According to DFT-r2SCAN, β-tantalum oxynitride has a conventional cell volume (Z = 4) of 128.0 Å³.

At the DFT-PBE level, Ge3Si3N8 in C2 shows a unit cell volume (28 atoms) of 298.1 Å³.

According to SCAN, copper in Fm-3m has a conventional cell volume of 45.38 Å³, a number of atoms in the cell of 4 and a volume per atom of 11.34 Å³.

According to DFT-r2SCAN, RbSr2OsO5 in Immm has a unit-cell volume of 277.9 Å³ and a number of atoms in the cell of 18.

According to DFT-r2SCAN, Ru2Li2B3 in I4/mmm has a cell volume (Z = 2) of 177.4 Å³ and a volume per atom of 12.67 Å³.

At the r2SCAN+rVV10 level, CdTiB2O6 in P-31c shows a unit cell volume of 201.4 Å³ and a number of formula units Z of 2.

According to DFT-r2SCAN, KRbO in R-3m has a cell volume (hexagonal axes) of 426.7 Å³ and a number of formula units Z of 6.

According to DFT-r2SCAN, V3Ca5O12Cl apatite has a volume of the conventional unit cell of 599.3 Å³, a number of atoms in the cell of 42 and a volume per atom of 14.27 Å³.